Calculated properties

- SnTe2S6 [P-3], anion: S: r2SCAN+rVV10 energy of hydrolysis to H2S 0.12 eV per H₂O